Calculated properties

FeAl5 [No. 189] by optB88-vdW → unit cell volume 86.56 Å³, number of formula units Z 1
Sn2HfS5Se [P3m1] by rev-vdW-DF2 → unit-cell volume 209.3 Å³, number of formula units Z 1
SrNb7O9 [P4/mmm] by r²SCAN → volume of the unit cell (17 atoms) 216.2 Å³, volume per atom 12.72 Å³
Ga4NP2As [No. 121] by MS0 → volume of the conventional unit cell (Z = 2) 290.8 Å³
SrCu2SiS4 [No. 112] by GGA-PBEsol → cell volume V 329.9 Å³, number of atoms in the cell 16, volume per atom 20.62 Å³
Sr2Mg5Ga3 [No. 38] by HSE12s → unit cell volume (20 atoms) 518.2 Å³
Tl3AsSeS2 [Cm] by PET-OMAD-S (machine-learned potential) → cell volume V (14 atoms) 370.5 Å³
LiV2O4 [No. 12] by r²SCAN → cell volume V 283.6 Å³, number of formula units Z 4
La2SbCl2 [No. 164] by vdW-DF3-opt2 → unit-cell volume (5 atoms) 148.8 Å³
MoV2S6 [No. 148] by vdW-DF → cell volume (hexagonal axes) 522.6 Å³, number of atoms in the cell 27, volume per atom 19.35 Å³
Fe2As2O7 [No. 12] by HSE12s (remark: doubtful: it relaxed to a cell whose proportions differ from the given one's by over 8%) → volume of the unit cell 266.0 Å³, number of atoms in the cell 22, volume per atom 12.09 Å³
ScCo2NiC [P4/mmm] by DFT-LDA → unit-cell volume (5 atoms) 52.55 Å³, volume per atom 10.51 Å³
chalcopyrite BeSiAs2 by r²SCAN+rVV10 → volume of the unit cell (16 atoms) 301.0 Å³, volume per atom 18.81 Å³
NaCl-type indium phosphide by GGA-PBEsol → conventional cell volume (Z = 4) 162.6 Å³, volume per atom 20.32 Å³
Cu2GeTe3 (copper germanium telluride) [No. 44] by r²SCAN+rVV10 → unit cell volume (Z = 2) 316.4 Å³, volume per atom 26.37 Å³
Ga2AlSb3 [No. 36] by BEEF-vdW → volume of the conventional unit cell (24 atoms) 734.4 Å³, volume per atom 30.60 Å³
LaPd4Hg [No. 216] by revTPSS → conventional cell volume (Z = 4) 438.2 Å³, volume per atom 18.26 Å³
CsTlTcFCl5 [No. 105] by r²SCAN → conventional cell volume (Z = 2) 490.5 Å³
GeSi3O8 [No. 143] by MACE-MPA-0 (machine-learned potential) → unit cell volume 201.0 Å³, number of atoms in the cell 12
La3BiN [No. 221] by r²SCAN+rVV10 → unit cell volume (5 atoms) 132.1 Å³
ScNbO4 (scandium niobate) [No. 88] by SCAN+rVV10 → unit cell volume (Z = 4) 260.0 Å³
NiPdF4 [No. 113] by r²SCAN → unit cell volume (12 atoms) 149.8 Å³
ilmenite sodium bismuthate [No. 148] by SevenNet-0 (machine-learned potential) → cell volume (hexagonal axes) 453.9 Å³, number of atoms in the cell 30
Cd4SnSiO8 [No. 216] by GGA-PBEsol → unit cell volume (56 atoms) 713.8 Å³
Cs3V2O5F4 [No. 2] by r²SCAN → cell volume 1166 Å³, number of formula units Z 4, volume per atom 20.82 Å³
In5C3N [No. 186] by GGA-PBEsol → unit-cell volume 297.3 Å³, number of formula units Z 2
BaPd2Al2 [I4/mmm] by r²SCAN → volume of the conventional unit cell 219.6 Å³, number of atoms in the cell 10
Ti3Cu2NiGaAl2 [No. 38] by SevenNet-0 (machine-learned potential) (remark: doubtful: it relaxed to a cell whose proportions differ from the given one's by over 8%) → conventional cell volume 258.7 Å³, number of atoms in the cell 18
Ga4N2PAs [Pm] by GGA-PBEsol → cell volume 128.4 Å³, number of formula units Z 1, volume per atom 16.05 Å³
Rh2MnAl [No. 123] by r²SCAN → cell volume (4 atoms) 54.48 Å³, volume per atom 13.62 Å³
POF3 (phosphorus oxyfluoride) [No. 160] by r²SCAN+D4 → volume of the conventional unit cell (hexagonal axes, 15 atoms) 235.1 Å³
Ga2Te5 (digallium pentatelluride) [No. 36] by HSE06+D3 → volume of the unit cell 915.3 Å³, number of atoms in the cell 28